We ran PET-OMat-S (machine-learned potential) on MoNi2Cu [P-6m2, No. 187] and found that its volume of the unit cell (4 atoms) is 49.80 Å³.

When Nb6PdGa [Pm-3] is calculated with MS-B86bl, the conventional cell volume is 136.8 Å³, the number of formula units Z is 1 and the volume per atom is 17.10 Å³.

We ran PET-OMat-S (machine-learned potential) on PtCo2Si6 [P-3m1] and found that its unit cell volume is 125.3 Å³ and its number of atoms in the cell is 9.

We ran HISS on AuAgCl6 [R-3, No. 148] and found that its volume of the unit cell (hexagonal axes, 24 atoms) is 597.5 Å³.